Calculated properties

Compound, Symmetry, Theory, Result
CeK2CsBr8, P2/m, r²SCAN+rVV10, imaginary dielectric function ε2 (interband only) at 3 eV 0.83; imaginary dielectric function ε2 (interband only) at 5 eV 1.3
Zn2Ga, I4/mmm, r²SCAN, imaginary dielectric function ε2 (interband only) at 3 eV 16; imaginary dielectric function ε2 (interband only) at 5 eV 2.1
Zn5Mg7Ca, Imm2, r²SCAN, imaginary dielectric function ε2 (interband only) at 3 eV 7.4; imaginary dielectric function ε2 (interband only) at 5 eV 1.8
AuCu4Pd15, P4/mmm, r²SCAN, imaginary dielectric function ε2 (interband only) at 0.5 eV 67; imaginary dielectric function ε2 (interband only) at 0.75 eV 43; imaginary dielectric function ε2 (interband only) at 1 eV 34; imaginary dielectric function ε2 (interband only) at 1.25 eV 27; imaginary dielectric function ε2 (interband only) at 1.5 eV 24; imaginary dielectric function ε2 (interband only) at 2 eV 18
Al5Ga3La2, P-4m2, r²SCAN, imaginary dielectric function ε2 (interband only) at 3 eV 21; imaginary dielectric function ε2 (interband only) at 5 eV 7.2
LaRh2GeBi, P4/nmm, r²SCAN, imaginary dielectric function ε2 (interband only) at 3 eV 9.3; imaginary dielectric function ε2 (interband only) at 5 eV 7.8
Cu4Pt4Pd, I4/mmm, r²SCAN, imaginary dielectric function ε2 (interband only) at 3 eV 12; imaginary dielectric function ε2 (interband only) at 5 eV 5.0
Pd2AgAu, R3m, r²SCAN, imaginary dielectric function ε2 (interband only) at 0.5 eV 92; imaginary dielectric function ε2 (interband only) at 0.75 eV 71; imaginary dielectric function ε2 (interband only) at 1 eV 38; imaginary dielectric function ε2 (interband only) at 1.25 eV 28; imaginary dielectric function ε2 (interband only) at 1.5 eV 25; imaginary dielectric function ε2 (interband only) at 2 eV 15
PdLaGe3, I4mm, r²SCAN, imaginary dielectric function ε2 (interband only) at 0.5 eV 31; imaginary dielectric function ε2 (interband only) at 0.75 eV 32; imaginary dielectric function ε2 (interband only) at 1 eV 26; imaginary dielectric function ε2 (interband only) at 1.25 eV 31; imaginary dielectric function ε2 (interband only) at 1.5 eV 31; imaginary dielectric function ε2 (interband only) at 2 eV 26
Cu12Pd3Ni, P4/mmm, r²SCAN, imaginary dielectric function ε2 (interband only) at 3 eV 9.3; imaginary dielectric function ε2 (interband only) at 5 eV 5.7
TiKS2, R-3m, r²SCAN, imaginary dielectric function ε2 (interband only) at 0.5 eV 18; imaginary dielectric function ε2 (interband only) at 0.75 eV 8.7; imaginary dielectric function ε2 (interband only) at 1 eV 3.8; imaginary dielectric function ε2 (interband only) at 1.25 eV 0.85; imaginary dielectric function ε2 (interband only) at 1.5 eV 0.19; imaginary dielectric function ε2 (interband only) at 2 eV 0.47
Cd2Ca, Imma, r²SCAN, imaginary dielectric function ε2 (interband only) at 3 eV 5.2; imaginary dielectric function ε2 (interband only) at 5 eV 4.3
Pd12SrB6, R-3m, r²SCAN, imaginary dielectric function ε2 (interband only) at 3 eV 11; imaginary dielectric function ε2 (interband only) at 5 eV 6.2
AgPd5Mg2, I4/mmm, r²SCAN, imaginary dielectric function ε2 (interband only) at 0.5 eV 56; imaginary dielectric function ε2 (interband only) at 0.75 eV 37; imaginary dielectric function ε2 (interband only) at 1 eV 23; imaginary dielectric function ε2 (interband only) at 1.25 eV 14; imaginary dielectric function ε2 (interband only) at 1.5 eV 14; imaginary dielectric function ε2 (interband only) at 2 eV 18
SnHgYb, P6_3mc, r²SCAN, imaginary dielectric function ε2 (interband only) at 0.5 eV 29; imaginary dielectric function ε2 (interband only) at 0.75 eV 31; imaginary dielectric function ε2 (interband only) at 1 eV 19; imaginary dielectric function ε2 (interband only) at 1.25 eV 25; imaginary dielectric function ε2 (interband only) at 1.5 eV 21; imaginary dielectric function ε2 (interband only) at 2 eV 27
HfAsTe, Immm, r²SCAN, imaginary dielectric function ε2 (interband only) at 3 eV 11; imaginary dielectric function ε2 (interband only) at 5 eV 13